Computed values

Y₃Ge₂F [P4̄m2, #115] by PET-MAD-S 1.6 (machine-learned potential) -> elastic constant C44 15.13 GPa, highest zone-centre vibration of the computed cell 310.2 cm⁻¹